DFT results

- BaMoSe3 (space group Pm-3m): r2SCAN volume of the conventional unit cell 128.0 Å³, number of formula units Z 1, volume per atom 25.59 Å³
- CsAsTe (space group P-421c): r2SCAN+rVV10 unit cell volume 1064 Å³, number of formula units Z 8
- TlNbI3Br3 (space group R3): r2SCAN+rVV10 unit cell volume (hexagonal axes) 894.5 Å³, number of formula units Z 3, volume per atom 37.27 Å³
- Sr2As2O2Te3 (space group C2/m): SevenNet-l3i5 (machine-learned potential) conventional cell volume (Z = 2) 480.5 Å³, volume per atom 26.70 Å³
- zirconium diantimonide (space group Fddd): PBE unit cell volume (24 atoms) 564.3 Å³
- AlGa3O6 (space group Cm): PBE cell volume V 215.5 Å³, number of formula units Z 2
- ε-bismuth oxide: CHGNet 0.3.0 (machine-learned potential) (remark: doubtful: it relaxed to a cell whose proportions differ from the given one's by over 8%) unit-cell volume (20 atoms) 346.3 Å³
- Pb2BiInS5 (space group Cmc21): HSE06 conventional cell volume 926.6 Å³, number of formula units Z 4
- GaAlAsSb (space group P3m1): PBEsol volume of the unit cell 102.7 Å³, number of formula units Z 1, volume per atom 25.68 Å³
- CaY3 (space group P4/mmm): SCAN cell volume V 140.9 Å³, number of formula units Z 1
- Y2In2GaN5 (space group R-3m): HSE06 volume of the unit cell (hexagonal axes, Z = 3) 378.4 Å³
- TiWCN (space group P3m1): MACE-MPA-0 (machine-learned potential) conventional cell volume 40.38 Å³, number of formula units Z 1
- perovskite sodium magnesium fluoride (space group Pnma): PBE volume of the unit cell (20 atoms) 235.4 Å³
- CdZnGe2P4 (space group I-4): r2SCAN cell volume V 338.6 Å³, number of formula units Z 2, volume per atom 21.16 Å³
- YAt3 (space group Cmcm): rVV10 unit-cell volume 641.9 Å³, number of atoms in the cell 16
- 6H-SiC (space group P63mc): PET-OMAD-S (machine-learned potential) volume of the conventional unit cell (12 atoms) 124.2 Å³, volume per atom 10.35 Å³
- Co2Ru3Si10 (space group I4/mmm): SevenNet-l3i5 (machine-learned potential) (remark: doubtful: it relaxed to a cell whose proportions differ from the given one's by over 8%) conventional cell volume (30 atoms) 418.9 Å³, volume per atom 13.96 Å³
- Al2SeS (space group R3m): SevenNet-l3i5+D3(BJ) (machine-learned potential) unit cell volume (hexagonal axes) 276.1 Å³, number of formula units Z 3, volume per atom 23.01 Å³
- Sr2RuGaO6 (space group Fm-3m): SevenNet-0 (machine-learned potential) (remark: not the ground state) volume of the conventional unit cell (Z = 4) 496.5 Å³
- La3AgO6 (space group P2/m): r2SCAN cell volume V (Z = 1) 154.9 Å³, volume per atom 15.49 Å³
- CsCO (space group I4/mmm): HSE06 cell volume V 263.2 Å³, number of formula units Z 4
- HfZr2VN4 (space group C2/m): r2SCAN cell volume 181.6 Å³, number of formula units Z 2
- Sn4SSe2Te (space group Pm): LDA unit-cell volume (8 atoms) 207.8 Å³
- Fe4Ag5 (space group I4/mmm): PBEsol volume of the unit cell 262.0 Å³, number of atoms in the cell 18, volume per atom 14.56 Å³